Simulation summary

CsTl2MoCl8 (space group P2/m) | r2SCAN+U+rVV10 | electron density-of-states effective mass 3.2 m0 | conduction-band effective DOS at room temperature 1.5e+20 cm⁻³ | separation between the lowest conduction band and the next one of the same spin 0.25 eV | hole effective mass mh* 1.6 m0 | hole density-of-states effective mass 2.9 m0 | effective valence band density of states (300 K) 1.2e+20 cm⁻³
C₂₆H₃₆B₁₀O₈ (space group P1̄) | r2SCAN+rVV10 | electron density-of-states effective mass 4.5 m0 | conduction-band effective DOS at room temperature 2.4e+20 cm⁻³ | energy difference between the first and second conduction bands 0.09 eV | hole effective mass mh* 1.9 m0 | hole density-of-states effective mass 3.4 m0 | effective valence band density of states (300 K) 1.6e+20 cm⁻³